First-principles data

1. triclinic AuIrF6 (space group P-1): GW (G₀W₀@r2SCAN) magnitude of the valence-band-edge exchange splitting 0.18 eV, quasiparticle residue at the top of the valence band 0.60, CBM quasiparticle weight Z 0.60